## Ti3Sb (space group Pm-3n, no. 223)
PBE results
lowest optical phonon at the zone centre (negative if imaginary): 93.19 cm⁻¹

## ScInN2 (space group P-4m2, no. 115)
PBE results
lowest optical phonon at the zone centre (negative if imaginary): 160.8 cm⁻¹

## D022 TiAl3 (space group I4/mmm, no. 139), at 9 GPa
PET-OMat-S (machine-learned potential) results
lowest optical phonon at the zone centre (negative if imaginary): 232.2 cm⁻¹

## CoPtNiAl3 (space group P4mm, no. 99)
PET-OMat-S (machine-learned potential) results
lowest optical phonon at the zone centre (negative if imaginary): 76.43 cm⁻¹

## HfTiC (space group R3m, no. 160)
PBEsol results
lowest optical phonon at the zone centre (negative if imaginary): 212.1 cm⁻¹
resistivity from phonons at 300 K (in the basal plane): 21.90 μΩ cm
resistivity from phonons at 300 K (along c): 39.27 μΩ cm
electron-phonon coupling constant λ: 0.350
electrons' mean free path at 300 K: 5.734 nm

## antifluorite K2Te
PBEsol results
lowest optical phonon at the zone centre (negative if imaginary): 107.2 cm⁻¹

## ReP2 (space group P63/mmc)
PBEsol results
lowest optical phonon at the zone centre (negative if imaginary): 103.8 cm⁻¹

## TiWMoNi (space group F-43m, no. 216)
MACE-MPA-0 (machine-learned potential) results
lowest optical phonon at the zone centre (negative if imaginary): 121.8 cm⁻¹

## beta-cristobalite SiO2 (space group I-42d)
PBEsol results
lowest optical phonon at the zone centre (negative if imaginary): 124.6 cm⁻¹

## wurtzite AlN (space group P6_3mc, no. 186)
PBE results
lowest optical phonon at the zone centre (negative if imaginary): 235.8 cm⁻¹
mean electronic relative permittivity: 4.561
long-wavelength refractive index (mean over directions): 2.136
birefringence (extraordinary less ordinary index): 0.051
measured: electronic permittivity = 4.6, refractive index = 2.25 (wurtzite, at 400 nm)

## dyscrasite (Ag3Sb) (space group Pmm2, no. 25)
LDA results
lowest optical phonon at the zone centre (negative if imaginary): 57.97 cm⁻¹

## Al2ScInN4 (space group P4mm, no. 99)
PBEsol results
lowest optical phonon at the zone centre (negative if imaginary): 52.13 cm⁻¹

## CdGeN2 (space group R-3m, no. 166)
PBEsol results
lowest optical phonon at the zone centre (negative if imaginary): 81.53 cm⁻¹
mean lattice thermal conductivity at 300 K: 7.545 W/(m K)
lattice thermal conductivity across the c axis at 300 K: 8.920 W/(m K)
lattice thermal conductivity along the c axis at 300 K: 4.796 W/(m K)
mean lattice thermal conductivity at 300 K with a single isotope of each element: 7.697 W/(m K)

## Ge11Si (space group P3m1, no. 156)
SevenNet-0 (machine-learned potential) results
lowest optical phonon at the zone centre (negative if imaginary): 27.20 cm⁻¹

## LaYO3 (space group P3m1, no. 156)
PET-OMAD-S (machine-learned potential) results
lowest optical phonon at the zone centre (negative if imaginary): 128.9 cm⁻¹

## NaSbF6 (space group Fm-3m, no. 225), +1.5% axial strain in the [111] direction
PBEsol results
lowest optical phonon at the zone centre (negative if imaginary): -34.23 cm⁻¹